At the r²SCAN level, YCuOSe [No. 129] shows an average electron effective mass of 0.27 m0.
At the r2SCAN+U level, graftonite-type ferrous phosphate shows a conduction-band density-of-states effective mass of 0.48 m0, a N$_c$ at 300 K of 8.4e+18 cm^-3, a CB1–CB2 separation within the CBM spin channel of 0.27 eV, an energy of the opposite-spin conduction band minimum above the CBM of 0.04 eV, a hole density-of-states effective mass of 17 m0 and a N$_v$ at 300 K of 1.8e+21 cm^-3.
At the r²SCAN level, kagome Fe$_3$Sn$_2$ shows a plasma energy ħω_p of 3.90 eV, a v$_F$,rms of 4.32 ×10⁵ m/s, a ρ$_{0λ}$ product of 17.1 ×10⁻¹⁶ Ω m², a lowest plasma frequency ω$_p$ of 3.53 eV, a maximum plasma frequency of 4.07 eV and a ρ$_{0λ}$ along the best axis of 15.4 ×10⁻¹⁶ Ω m².
According to r²SCAN, Sr$_3$Cu$_2$RhO$_9$ [No. 164] has a ratio of bulk modulus to shear modulus of 2.13, a speed of sound (longitudinal) of 6.41 km/s, a shear-wave speed c$_s$ of 3.45 km/s, a Debye sound velocity v$_D$ of 3.85 km/s, a Debye temperature T$_D$ of 505 K and a minimum lattice thermal conductivity of 1.4 W/mK.
At the r²SCAN level, the (Si$_{\mathrm{N}}$ + Ge$_{\mathrm{Si}}$) complex in β-silicon nitride (remark: Ge_Si–Si_N can rearrange into a lower defect) shows a charge-state transition level (+3/+2) referenced to the VBM of 0.40 eV.
According to r²SCAN, BaUTiO$_6$ [No. 14] has a modulus of elasticity in shear of 32.2 GPa, an E-modulus of 84.8 GPa, a negative ratio of transverse to axial strain of 0.32, a ρ of 6.19 g/cc, an inverse volume compressibility of 68.6 GPa and a universal anisotropy index A^U of 0.88.
According to r2SCAN+rVV10 shifted to the HSE06 gap, Fr2AgBiBr6 [Fm-3m] has an optical absorption coefficient for vertical transitions at a wavelength of 589 nm of 0.00 per μm and an ideal solar cell efficiency η (thickness L = 0.5 μm, direct absorption) of 1.7 %.
At the GGA-PBEsol level, CMn2 [C2/m] (moments alternating up-down-up-down) shows a magnetic moment of 0.0 μB per atom.
According to r2SCAN+rVV10, interstitial Ag in Li8Cd4InSn2SbTe16 [P-4m2] has a lattice volume expansion due to a single silver interstitial of 16.0 Å^3 and an Ag-induced change in net cell magnetic moment (one atom added) of 0.87 μB.
According to r2SCAN+rVV10 shifted to the HSE06 gap, Rb2LiYCl6 [Fm-3m] has a lowest photon energy with direct absorption coefficient α$_{dir}$ ≥ 10 μm⁻¹ of 6.72 eV, an optical absorption coefficient for vertical transitions at a wavelength of 589 nm of 0.00 per μm and an ideal solar cell efficiency η (thickness L = 0.5 μm, direct absorption) of 0.0 %.
At the HSE06 level, a (11$\bar{2}$0)-oriented surface of LaYPS [No. 160] (8.1-Å-thick slab) (remark: doubtful: it includes the strain energy of another functional's geometry) shows a surface energy of 1.3 J m⁻².
At the r²SCAN level, a (0 0 1)-oriented surface of TlCu$_2$S$_2$ [No. 139] (a half-occupied layer of Tl termination above S) shows a work function of 3.7 eV.
At the rVV10 level, YAgSe$_2$ [No. 166] (remark: without LO-TO splitting) shows an ω$_{max}$(Γ) of 174 cm-1.
At the r2SCAN+SOC level, electrons in trigonal Se [P3121] (remark: The undoped crystal's own electrons and holes change the coefficient by 10 μV/K or more up to 10¹⁸ per cm³ at 900 K, and the second set's often at heavier doping and lower temperature too. Those values hang on the gap, and on giving electrons and holes the same relaxation time. r2SCAN usually makes a gap too narrow. HSE06 gives these bands a gap of 1.54 eV) shows a maximum power factor divided by relaxation time at 300 K of 9.5 ×10¹⁰ W/(m K² s), a maximum power factor divided by relaxation time at 600 K of 35 ×10¹⁰ W/(m K² s) and a maximum power factor divided by relaxation time at 900 K of 64 ×10¹⁰ W/(m K² s).
At the HSE06 with spin-orbit coupling level, PbTeSe$_3$ [No. 62] shows an offset of the lowest direct bandgap above the fundamental bandgap (HSE06 hybrid functional with spin–orbit interaction) of 0.09 eV and a HSE06 energy gap without minus with spin-orbit interaction of 0.18 eV.
At the HSE06 level, CrOCl [Pmmn] shows a heat of formation of -1.9 eV atom⁻¹. In experiments on it, the formation enthalpy is -139 kcal/mol.
According to r2SCAN+rVV10, AsTe [I4/mmm] has an unscreened free-electron (Drude) plasma energy of 7.90 eV, a minimum principal-axis bare plasma energy ħω_p,min of 7.62 eV, a first (lowest) plasmon energy of 17.84 eV, a −ε′/ε″ (633 nm) of 2.1, a solar absorptivity of the opaque material of 18 % and a T$_{vis}$ of a 10 nm film of 23 %.
According to HSE06, IrAlSi [No. 38] has a theoretical E$_{gap}$ of 0.0 eV.
According to r2SCAN with HSE06 band edges, Ca on Nd's site in Nd(SO4)(OH) [P21/c] (in the growth that favours it most) (remark: further charges may be stable) has a ΔE$_f$(q = 0) with the Fermi energy at the VBM of 1.88 eV and a ΔE$_f$(q = -1) with the Fermi energy at the VBM of 3.72 eV.
According to r²SCAN, a (11$\bar{2}$0)-oriented surface of YScO$_2$ [No. 166] (10.6-Å-thick slab) has a ⟨d$_{NN}$⟩ of 2.063 Å, an extent of the slab's atomic coordinates along the surface normal of 8.827 Å and a smallest interatomic separation of 1.972 Å.
According to r2SCAN shifted to the HSE06 gap, RbSnIO$_6$ [No. 182] has a static refractive index n(0) of 1.71, a high-frequency relative permittivity of 2.92, an index of refraction n for 589 nm light of 1.73, a birefringence in the long-wavelength limit of 0.051, an optical anisotropy Δn (589 nm) of 0.055 and a V-number of 41.
According to r2SCAN, from the elastic constants, lanthanum copper oxysulfide [No. 129] has a longitudinal sound velocity v$_l$ (polycrystalline average) of 4.90 km/s, a polycrystalline shear wave velocity v$_s$ of 2.65 km/s and a Θ$_D$ (elastic) of 340 K.
According to evGW0@r2SCAN, titanium orthosilicate [No. 186] has a theoretical minimum direct energy gap of 7.447 eV.
According to r²SCAN, Sr$_4$Ir$_2$Zn$_3$ [No. 12] has an elastic modulus c$_{46}$ of -5.2 GPa.
According to r²SCAN, Ca$_2$In$_8$Al [No. 123] has an absorption cross section per unit volume of a small sphere in water from 400 to 700 nm of 11 μm²/μm³ and an absorption cross section per unit volume of a small sphere in water from 700 to 1350 nm of 2.1 μm²/μm³.
According to r²SCAN, MnGe$_2$O$_6$ [No. 136] (remark: not an altermagnet) has a spin polarisation of the current along its most favourable direction of 0.00 %, a maximal altermagnetic spin-splitting energy of 0.00 eV and an avg. altermagnetic splitting ΔE$_{avg}$ of 0.000 eV.
At the G0W0+BSE level, LiAlSiGeO$_6$ [No. 3] (+1% isotropic strain within the (010) plane) shows a lowest direct exciton binding energy of 1.289 eV, an E$_{opt}$ (first bright exciton) of 6.868 eV and a refractive index at λ = 589 nm from the Bethe–Salpeter equation of 1.544.
At the r2SCAN+rVV10 level, Rb2PmHoS4 [P2/m] shows a conduction-band density-of-states effective mass of 1.1 m0, a N$_c$ at 300 K of 3e+19 cm^-3, a CB1–CB2 separation of 0.01 eV, an effective mass of a hole (m*$_h$) of 0.89 m0, a hole density-of-states effective mass of 1.7 m0 and a N$_v$ at 300 K of 5.6e+19 cm^-3.
According to r2SCAN shifted to the HSE06 gap, MnSc3Se6 [R-3] has a theoretical absorption threshold measured from the band-gap energy of 0.04 eV, a lowest photon energy with direct absorption coefficient α$_{dir}$ ≥ 10 μm⁻¹ of 0.77 eV, an optical absorption coefficient for vertical transitions at a wavelength of 589 nm of 11 per μm and an ideal solar cell efficiency η (thickness L = 0.5 μm, direct absorption) of 14.3 %.
At the r2SCAN+SOC level, electrons in BaSr2As4 [Fdd2] (remark: The undoped crystal's own electrons and holes change the coefficient by 10 μV/K or more up to 10¹⁹ per cm³ at 900 K, and the second set's often at heavier doping and lower temperature too. Those values hang on the gap, and on giving electrons and holes the same relaxation time. r2SCAN usually makes a gap too narrow. HSE06 gives these bands a gap of 1.11 eV) shows a S (900 K, doping 1e+18 cm⁻³) of -394 uV/K, a S (900 K, doping 1e+19 cm⁻³) of -410 uV/K, a S (900 K, doping 1e+20 cm⁻³) of -236 uV/K and a S (900 K, doping 1e+21 cm⁻³) of -98 uV/K.
At the LDA+SOC level, MgPbZn4Te6 [P3m1] shows a theoretical minimum direct energy gap of 0.513 eV.
At the HSE06 level, TlMn3AuTe4 [Ima2, no. 46] shows a theoretical E$_{gap}$ of 1.7 eV.